{"formula": "SrPd2AsSb", "sg": "I4mm", "xc": "PBE", "unit cell volume (Z = 2) [Å³]": 223.6}